DFT results

crystal	symmetry	case	functional	remark	result	experiment
Zr₄InAlC₂	P6̄m2	-	r2SCAN	-	states at the Fermi level 0.28 per eV per atom	-
WNi	P2₁/m	-	r2SCAN	-	states at Fermi level with spin-orbit coupling 0.83 per eV per atom; cohesive energy with spin-orbit coupling 6.01 eV/atom	-
Y₁₂Cu₅In	Immm	-	r2SCAN	-	energy of formation -0.21 eV per atom	-
ilmenite NaSbO₃	-	600 K	r2SCAN	-	frequency below which heat is carried in 100 nm grains (50%) 82 cm-1; frequency below which heat is carried in 100 nm grains (90%) 211 cm-1	-
MgYRh₂Ga₂	P3̄m1	-	MACE-MPA-0 (machine-learned potential)	without LO-TO splitting	top optical phonon 270 cm⁻¹	-
GeSe	R3̄m	-	r2SCAN+D4	-	energy of formation -0.24 eV per atom	GeSe (Pnma): formation enthalpy -50.3 kJ/mol (298.15 K)
RbCu₃Sc₂S₅	Cmcm	-	r2SCAN shifted to the HSE06 gap	-	computed onset above band gap 0.28 eV; onset of direct absorption at 10 per μm 2.73 eV; direct absorption at 589 nm 0.00 per μm; efficiency of an ideal solar cell 0.5 μm thick by direct absorption 13.5 %	-
TiRu₂RhAl₂	Cmmm	uniaxial [010] strain of -1.2%	PBEsol	-	lowest optical phonon at the zone centre (negative if imaginary) 138.3 cm⁻¹	-